First-principles data

Within r2SCAN+rVV10, YSr2LiTe4 (space group P2/m) is found to have a Vzz(Li) of 0.024 ×10²¹ V/m², an electric field gradient asymmetry η at the lithium nucleus of 0.25, a Li quadrupolar coupling constant CQ (absolute value) of 0.023 MHz, a highest nuclear quadrupole resonance frequency of lithium of 0.012 MHz, a Vzz(Y) of -3.68 ×10²¹ V/m² and an electric field gradient asymmetry η at the yttrium nucleus of 0.17.